Crystal; Space group; Functional; Reflectivity (450 nm) [%]; Reflectivity (550 nm) [%]; Reflectivity (633 nm) [%]; Reflectivity (650 nm) [%]
SrLa3Ru; Pm-3m; r2SCAN meta-GGA; 52; 52; 46; 46